[r2SCAN+U and HSE06] BiMnO5P (P21/c): static dielectric constant ε0 = 14.2
[r2SCANh] WO3 (tungstia) (P21/c): static dielectric constant ε0 = 30.5; vs experimental value: WO3 (monoclinic, P21/c): static permittivity = 1000 (298 K, approximate value)
[PBEsol] F6InSb (C2/m), under +1.5% shear between [100] and [010]: static dielectric constant ε0 = 9.2
[r2SCAN] F3O3Rb3W (R3): static dielectric constant ε0 = 7.1
[r2SCAN] Al2GeO5 (Pnnm) (remark: has imaginary modes): static dielectric constant ε0 = 7.3
[r2SCAN] Al2Bi2O7Sr (R32): static dielectric constant ε0 = 11.5
[PBEsol] Be2CuInS4 (I-42m): static dielectric constant ε0 = 9.7
[r2SCAN] Ca4PbTe5 (I4/mmm), at 0.5 gigapascals: static dielectric constant ε0 = 24.2
[r2SCAN and r2SCAN+rVV10] orthorhombic silicon(IV) sulfide: static dielectric constant ε0 = 5.1
[r2SCAN] TiRuIrAl (F-43m): static dielectric constant ε0 = 49.0
[r2SCAN and r2SCAN+rVV10] CuScSeSrTe2 (Cmcm): static dielectric constant ε0 = 19.4
[PBE] scheelite-type PbWO4 (I41/a): static dielectric constant ε0 = 30.6; vs experimental value: static permittivity = 21.4 (ceramic, microwave frequency)
[r2SCAN] ordered Hf0.25Zr0.75O2 (Pm): static dielectric constant ε0 = 27.5
[r2SCAN] SrPt4P6 (C2/c): static dielectric constant ε0 = 19.8
[r2SCAN] β-triboron silicide: static dielectric constant ε0 = 12.0
[PBE0] Er2W3O12 (Ia-3d): static dielectric constant ε0 = 7.0
[r2SCAN+U and HSE06] Ba2Mn2O5 (Pbam): static dielectric constant ε0 = 16.2
[r2SCAN] La3InO6 (Cmc21): static dielectric constant ε0 = 17.7
[r2SCAN] Ag3AsS4 (silver tetrathioarsenate) (Pmn21): static dielectric constant ε0 = 10.1
[r2SCAN] LaO8ScTa2 (C2), -3% biaxial strain in (100), no Poisson relaxation: static dielectric constant ε0 = 23.7
[r2SCAN] Ca3N6SnZr2 (C2/m): static dielectric constant ε0 = 47.6
[r2SCAN+U and HSE06] Mg3MnO4 (I4/mmm): static dielectric constant ε0 = 12.4
[revPBE] BaTi4O9 (BT4) (Pmmn): static dielectric constant ε0 = 86.1; vs experimental value: static permittivity = 38 (ceramic, at 4 GHz)
[PBEsol] Ba3MoO6 (C2/m): static dielectric constant ε0 = 41.4